Task: estimate the r2SCAN result for a dilute V dopant in ZrHf3N (#8).
Answer: heat of solution of V 0.90 eV, heat of solution of V at saturation 0.90 eV and change of volume by one atom of V -6.0 Å³